| Compound | Space group | Theory | Result |
|---|---|---|---|
| TiV2O6 | P21 | r²SCAN+U | cell volume V 181.1 Å³; number of atoms in the cell 18 |
| BaBi$_2$S$_4$ | R$\bar{3}$m, #166 | r²SCAN+rVV10 | cell volume V (hexagonal axes, Z = 3) 583.3 Å³ |